With r2SCAN + SOC, we obtain for free holes in Zn₃MoN₄ (space group #31) a Seebeck coefficient (1e+18 cm⁻³ doping, 600 K) of 678 μV K⁻¹, a Seebeck coefficient (1e+19 cm⁻³ doping, 600 K) of 480 μV K⁻¹, a Seebeck coefficient (1e+20 cm⁻³ doping, 600 K) of 290 μV K⁻¹ and a Seebeck coefficient (1e+21 cm⁻³ doping, 600 K) of 139 μV K⁻¹. Calculations on CaFe₂O(BO₃)₂(101̄1) (space group #155) (a half layer of CaO₂ termination above OB, Fe, O, O, O, Fe, OB and CaO₂, from the bulk band edges) with HSE06 yield a CBM depth below vacuum of 2.20 eV. Calculations on a Se monovacancy (VSe) in AgInTeSe (space group #24) (defect formation energy minimized over growth conditions) with r2SCAN+rVV10 with HSE06 band edges yield a formation energy in the +2 charge state with the Fermi level at the valence band maximum of 1.30 eV, a formation energy in the -1 charge state with the Fermi level at the valence band maximum of 2.39 eV and a formation energy in the -2 charge state with the Fermi level at the valence band maximum of 3.59 eV. With r2SCAN, we obtain for BaSnMoO6 (space group Pc) a total magnetic moment per atom of 0.00 μ_B/atom. With r2SCAN, we obtain for Sc₆AsSe₃S₂ (space group #12) a maximum ρλ over the transport axes of 30.0 ×10⁻¹⁶ Ω m². With r2SCAN+rVV10 with HSE06 band edges, we obtain for SrN₆ (001) on a MgO (100) substrate a valence band offset ΔE_v (positive if lower in MgO) of -0.49 eV and a conduction band offset ΔE_c (positive if lower in MgO) of -2.27 eV. With r2SCAN with HSE06 band edges, we obtain for a Sr-on-Ti antisite defect (SrTi) in strontium titanate (space group #99) (remark: further charges may be stable; By its imaginary polar vibration the perfect crystal would distort at 0 K, and these numbers are for the undistorted form) a number of unpaired electrons in the -1 charge state of 1 and a number of unpaired electrons in the -2 charge state of 0.00. With r2SCAN, we obtain for DyAlCO (space group P63mc) an epitaxial strain on GaN(0001) at the optimal symmetry-conserving lattice match of 6.9 %, a minimum matching area on GaN(0001) within 2% lattice mismatch of 167 Å², a misfit strain for the best simple symmetry-preserving match to GaN(0001) of 7.43 % and an ε_misfit on GaN(0001) (best simple lattice match) of 7.4 %. With r2SCAN, we obtain for Zr₂NbPt (space group #123) an absorptive part of the interband relative permittivity at 3 eV of 12 and an absorptive part of the interband relative permittivity at 5 eV of 13. Calculations on PdPuCl₆ (space group #12) with r2SCAN+rVV10 yield an electron mass 2° off the a-axis of 8.1 m₀. Calculations on Fe₂VSe₄ (space group #12) with r2SCAN yield an incompressibility of 31 GPa. With HSE06, we obtain for an O monovacancy (VO) in tricalcium tungstate (space group #14) (Wyck. 4e, frac. coords [0.17, 0.18, 0.45]) (remark: further charges may be stable) an emission linewidth at room temperature for hole capture by the +1 charge state of 0.76 eV. Calculations on Sc₂TiCo₂ (space group #71) with r2SCAN yield an incompressibility of 113 GPa. With r2SCAN, we obtain for La₄O₄Se₃ (space group #38) a vibrational free energy F_vib at T = 50 K of 39 meV atom⁻¹, a vibrational free energy F_vib at T = 100 K of 35 meV atom⁻¹, a vibrational free energy F_vib at T = 200 K of 18 meV atom⁻¹, a vibrational free energy F_vib at T = 298 K of -9 meV atom⁻¹, a vibrational free energy F_vib at T = 600 K of -133 meV atom⁻¹ and a vibrational free energy F_vib at T = 1000 K of -357 meV atom⁻¹. Calculations on negative charge carriers (e⁻) in BaSr₂MgSi₂O₈ (space group #164) with HSE06 + SOC yield a highest power factor normalised by the relaxation time at room temperature of 2.7 ×10¹⁰ W/(m K² s), a highest power factor normalised by the relaxation time at 600 K of 7.4 ×10¹⁰ W/(m K² s) and a highest power factor normalised by the relaxation time at 900 K of 15 ×10¹⁰ W/(m K² s). Calculations on TaMoC (space group #129) with r2SCAN yield an electric field gradient V_zz at Ta of 1.83 ×10²¹ V/m², an EFG asymmetry parameter η at the Ta site of 0.00, a modulus of the tantalum nuclear quadrupole coupling e²Qq/h of 141 MHz, a frequency of the uppermost Ta NQR line of 30.1 MHz, an electric field gradient V_zz at Mo of -4.84 ×10²¹ V/m² and an EFG asymmetry parameter η at the Mo site of 0.00. Calculations on N vacancy in Sr3BN3 (space group P4/mmm) (site 1c at 0.5 0.5 0) with r2SCAN with HSE06 band edges (remark: further charges may be stable) yield a (+1/+2) defect level above the top of the valence band of 0.91 eV, a (+1/+2) defect level below the bottom of the conduction band of 0.41 eV and a (0/+1) defect level below the bottom of the conduction band of 0.01 eV. With r2SCAN+rVV10, we obtain for Pm-3m Pd3Sn(111) on Pnma LaGaO3(110) a minimum distance across the interface d_min of 2.08 angstrom and an interfacial dipole shift of 0.59 eV. With r2SCAN, we obtain for Ta₂NbRu (space group #225) an abs. cross section per particle volume (small sphere in water, 400–700 nm) of 11 μm²/μm³ and an abs. cross section per particle volume (small sphere in water, 700–1350 nm) of 3.1 μm²/μm³. With r2SCAN, we obtain for Np₃PN₆ (space group #36) an average volume per atom of 13.4 Å^3/atom. With r2SCAN, we obtain for Rb₃SrPu₂O₉ (space group #8) an energy above the ground-state hull of 29 meV atom⁻¹, an E_coh per atom of 4.92 eV per atom, a ρ of 6.42 g/cm3 and a formation energy with SOC of -2.590 eV per atom. Calculations on K₂HgBr₂F₂ (space group #139) with r2SCAN+rVV10 shifted to the HSE06 gap yield a long-wavelength index of refraction of 1.75, a high-frequency dielectric constant ε_∞ of 3.05, a n at 589 nm of 1.79, a long-wavelength Δn of 0.165, an optical anisotropy Δn (589 nm) of 0.188 and a reciprocal dispersive power of 25. Calculations on Ca5Y3S8 (space group R-3m) with r2SCAN yield a Ca 3d partial density of states at the Fermi level per eV per Ca atom of 0.27, an Y 4d partial density of states at the Fermi level per eV per Y atom of 0.92 and a S 3p partial density of states at the Fermi level per eV per S atom of 0.050. Calculations on LiCuMnCl₄ (space group #74) with r2SCAN+U shifted to the HSE06 gap yield a RI at 589 nm (along a) of 1.87, a refractive index n_b at 589 nm of 1.86 and an index of refraction along c at a wavelength of 589 nm of 1.87.